Simulation summary

Compound, Space group, Case, Functional, Result
Hg₂STe, P3m1, same cell size and shape as Cd₂STe, DFT (PBEsol), average nearest-neighbor distance 2.600 Å; average of the 4 shortest interatomic distances from the Hg site 2.676 Å
cubic Rb₂S, -, "under uniaxial strain of +2.25% in the [001] direction, other dimensions fixed", DFT (r2SCAN), average nearest-neighbor distance 3.392 Å; minimum first-shell distance around S 3.392 Å; d_max from S to its first coordination shell 3.392 Å
TiNiSi₄(11-20), R-3m, 5.5 Å thick layer, DFT (PBEsol), average nearest-neighbor distance 2.322 Å; distance between the top and bottom atomic planes of the slab 3.767 Å; minimum nearest-neighbour distance 2.253 Å
chalcopyrite CuAlSe₂(110), -, 7.9 Å thick layer, DFT (PBEsol), average nearest-neighbor distance 2.354 Å; distance between the top and bottom atomic planes of the slab 6.692 Å; minimum nearest-neighbour distance 2.309 Å
ZrN, Fm-3m, on the lattice of ZrC, DFT (PBEsol), average nearest-neighbor distance 2.334 Å; average of the 6 shortest interatomic distances from the N site 2.334 Å
Pd, -, +2.25% biaxial (001) strain at constant perpendicular cell length, DFT (PBEsol), average nearest-neighbor distance 2.771 Å; minimum first-shell distance around Pd 2.771 Å; d_max from Pd to its first coordination shell 2.801 Å
MgZnTe2, P3m1, "(11-20) surface, 8.8 Å film", DFT (PBEsol), average nearest-neighbor distance 2.635 Å; distance between the top and bottom atomic planes of the slab 7.322 Å; minimum nearest-neighbour distance 2.565 Å
TiPtSi(110), F-43m, 4.2 Å thick layer, DFT (PBE), average nearest-neighbor distance 2.435 Å; distance between the top and bottom atomic planes of the slab 1.970 Å; minimum nearest-neighbour distance 2.414 Å
K2NiF4-type Sr₂TiO₄, -, "under uniaxial strain of -1.5% in the [001] direction, other dimensions fixed", DFT (PBEsol), average nearest-neighbor distance 2.082 Å; minimum first-shell distance around Ti 1.938 Å; d_max from Ti to its first coordination shell 1.966 Å
CuAl₂SiN₄(11-20), P-6m2, 4.7 Å thick layer, DFT (PBEsol), average nearest-neighbor distance 1.823 Å; distance between the top and bottom atomic planes of the slab 4.005 Å; minimum nearest-neighbour distance 1.668 Å
RhCo, P-6m2, +3% biaxial (0001) strain at constant perpendicular cell length, DFT (PBEsol), average nearest-neighbor distance 2.591 Å; minimum first-shell distance around Co 2.591 Å; d_max from Co to its first coordination shell 2.698 Å
TiRu, Pm-3m, same cell size and shape as ZrRu, DFT (PBEsol), average nearest-neighbor distance 2.799 Å; average of the 8 shortest interatomic distances from the Ti site 2.799 Å